crystal  symmetry  system  functional  result
NiIr  Pmmn  -  r2SCAN meta-GGA  energy above the hull (EAH) 56 meV/atom; cohesion energy 5.85 eV/atom; band value of the electronic specific heat coefficient 4.82 mJ/(mol K²); ρ 16.55 g/cm3; SOC-corrected formation energy 0.024 eV/atom
Ni₅AuZn₆  Cmmm, orthorhombic  -  r2SCAN meta-GGA  energy above the hull (EAH) 16 meV/atom; cohesion energy 3.19 eV/atom; total DOS at the Fermi energy 0.26 per eV per atom; band value of the electronic specific heat coefficient 7.4 mJ/(mol K²); ρ 9.97 g/cm3; SOC-corrected formation energy -0.239 eV/atom
VS₂  P-6m2, hexagonal  in the MoS₂ lattice  PBEsol+DMFT  Sommerfeld coefficient γ 11.811 mJ/(mol K²)
Cr₃Ni₅  Cmmm, orthorhombic  -  PBEsol+DMFT  Sommerfeld coefficient γ 67.096 mJ/(mol K²)
Sc₂Rh₃Ga₉  C2/c, monoclinic  -  ab initio molecular dynamics (r2SCAN, at a learned potential's melting point)  enthalpy of fusion from ab initio molecular dynamics 321 kJ/mol; volume change on melting 9.3 %; AIMD crystal volume at the calculated melting temperature 16.59 Å^3/atom; AIMD liquid density at the calculated melting point 6.71 g/cm3; atom-averaged self-diffusivity of the melt at the predicted melting point from first-principles molecular dynamics 1.7 10⁻⁵ cm²/s; electronic DOS at E_F of the melt from ab initio molecular dynamics at the calculated melting temperature 0.44 per eV and atom
Nb₈Ru  I4/mmm, tetragonal  -  r2SCAN meta-GGA  energy above the hull (EAH) 0.0 meV/atom; cohesion energy 6.55 eV/atom; total DOS at the Fermi energy 0.91 per eV per atom; band value of the electronic specific heat coefficient 19.35 mJ/(mol K²); ρ 8.94 g/cm3
CaMgF₄  P2₁/c, monoclinic  -  a learned potential, harmonic, at constant volume, on a structure that the potential relaxed and DFT didn't  MLIP harmonic C_V(298 K) 124.8 J/(mol K)
Sc₆As₂Se₃S  C2/m, monoclinic  -  r2SCAN meta-GGA  energy above the hull (EAH) 21 meV/atom; cohesion energy 5.20 eV/atom; total DOS at the Fermi energy 0.42 per eV per atom; band value of the electronic specific heat coefficient 11.9 mJ/(mol K²); ρ 4.76 g/cm3
IrAl6Si2  P-62m  -  r2SCAN meta-GGA  energy above the hull (EAH) 70 meV/atom; cohesion energy 4.49 eV/atom; total DOS at the Fermi energy 0.17 per eV per atom; band value of the electronic specific heat coefficient 3.60 mJ/(mol K²); ρ 4.75 g/cm3; SOC-corrected formation energy -0.261 eV/atom
Ag2WSe4  I-42m  element: Ag  r2SCAN+rVV10, harmonic  ratio of upper to lower edge energy of the lowest-energy phonon gap with the r2SCAN meta-GGA (taken as 1 if gapless) 1.15; zero-point energy (ZPE) calculated with r2SCAN 25.7 meV/atom; vibrational contribution to the entropy at 298 K using the r²SCAN functional 291.2 J/(mol K); average vibrational frequency of Ag (r2SCAN) 92 cm-1; average Ag force constant (r2SCAN+vdW) 73 N/m; 1D u_rms(Ag) at 0 K (r2SCAN) 0.0516 Å
Li₂Mg₂RuPdSn₂  P-4m2, tetragonal  -  r2SCAN meta-GGA  energy above the hull (EAH) 12 meV/atom; cohesion energy 3.36 eV/atom; total DOS at the Fermi energy 0.44 per eV per atom; band value of the electronic specific heat coefficient 8.32 mJ/(mol K²); ρ 6.37 g/cm3; SOC-corrected formation energy -0.426 eV/atom
MnWSe₄  P2/c, monoclinic  -  PBEsol+DMFT  Sommerfeld coefficient γ 51.720 mJ/(mol K²)
ordered Mo₀.₅W₁.₅Ta  P-3m1, trigonal  -  PBEsol+DMFT  Sommerfeld coefficient γ 3.219 mJ/(mol K²)
CePr₃Pm₂N₆  C2/m, monoclinic  -  r2SCAN meta-GGA  energy above the hull (EAH) 0.0 meV/atom; total DOS at the Fermi energy 0.23 per eV per atom; band value of the electronic specific heat coefficient 6.5 mJ/(mol K²); ρ 7.65 g/cm3
CrVO4-type TiPO₄  -  -  r2SCAN+U  C_V at 50 K 7.8 J/(mol K); C_V at 100 K 31.8 J/(mol K); C_V at 200 K 71.4 J/(mol K); C_V at 298 K 95.4 J/(mol K); C_V at 600 K 129.0 J/(mol K); C_V at 1000 K 141.0 J/(mol K)
Cu₃Sn with 6 of 30 Cu atoms replaced by Ni and 2 of 10 Sn atoms by Al  -  -  r2SCAN meta-GGA  volume change vs. the unreacted elements -9.67 %; heat of formation -0.0771 eV/atom; energy relative to competing phases 0.056 eV/atom